Calculated properties

We ran RPA@r²SCAN on Ag1 B1 Ga1 Li1 O4 (space group I-4) and found that its formation energy is -1.94 eV/atom.